Calculated properties

DFT-PBEsol run on sodium neodymium oxide NaNdO2 [R-3m], under 6 GPa finished: lattice parameter a = 3.464 Å, c-axis lattice parameter = 15.81 Å, ρ_calc = 6.043 g/cm³, average nearest-neighbor distance = 2.361 Å, minimum distance from O to its nearest neighbors = 2.324 Å, longest O bond length in the first coordination shell = 2.471 Å